First-principles data

Crystal	Space group	Method	Result
SrRh2O4	Pnma	DFT (r2SCAN)	total magnetic moment per formula unit 0.00 μB
LaHg2Te	Cmcm	r²SCAN+rVV10	net magnetic moment 0.00 μB per formula unit